Computed values

With PBE+U, we obtain for orthorhombic Fe3Sr2NaO6 (space group Fmmm) a unit cell volume of 1383 Å³ and a number of formula units Z of 8.
With r2SCAN meta-GGA, we obtain for rhombohedral W2TaN3 (space group R32) a unit cell volume (hexagonal axes, 18 atoms) of 186.7 Å³ and a volume per atom of 10.37 Å³.
Calculations on Cu2Ti3O7 (space group P21/c) with r2SCAN meta-GGA yield a unit cell volume of 605.3 Å³ and a number of atoms in the cell of 48.
With r2SCAN meta-GGA, we obtain for orthorhombic Zn2Cu4Sr (space group Pnma) a unit cell volume of 439.0 Å³ and a number of atoms in the cell of 28.
Calculations on cubic PaFeRa2O6 (space group Fm-3m) with r²SCAN+U yield a unit cell volume (Z = 4) of 617.6 Å³.
With MACE-MPA-0 (machine-learned potential), we obtain for LaPtCuGa (space group R3m) a unit cell volume (hexagonal axes) of 248.5 Å³ and a number of atoms in the cell of 12.
Calculations on wurtzite CdTe (space group P63mc) with PBE+D3(BJ) yield a unit cell volume of 137.2 Å³ and a number of formula units Z of 2.
Calculations on monoclinic Hg2Ag4SiGeSe4Te4 (space group C2) with DFT (PBEsol) yield a unit cell volume of 902.8 Å³ and a number of formula units Z of 2.
With DFT (PBE), we obtain for rhombohedral GaAg4Mn2Si (space group R-3m) a unit cell volume (hexagonal axes, Z = 3) of 393.9 Å³.
Calculations on Li2MgMn3O8 (space group P4332) with r²SCAN+U yield a unit cell volume of 547.7 Å³ and a number of formula units Z of 4.
With vdW-DF2, we obtain for tetragonal TiHf4BN4 (space group I4/m) a unit cell volume (20 atoms) of 249.2 Å³.
Calculations on tetragonal Pt4Ru2Sc3Zr3 (space group I4/mmm) with r2SCAN meta-GGA yield a unit cell volume (Z = 2) of 425.9 Å³.
Calculations on Cu2ZnSiTe3S (space group Cm) with HSE06 hybrid DFT yield a unit cell volume (Z = 2) of 392.3 Å³.
With rVV10, we obtain for GaS (space group C2/m) a unit cell volume of 537.7 Å³, a number of atoms in the cell of 24 and a volume per atom of 22.40 Å³.
Calculations on Mg4H2O5 (space group P-3m1) with SevenNet-0+D3(BJ) (machine-learned potential) yield a unit cell volume (Z = 1) of 95.38 Å³.
With DFT (PBEsol), we obtain for hexagonal close-packed Os a unit cell volume (2 atoms) of 27.67 Å³.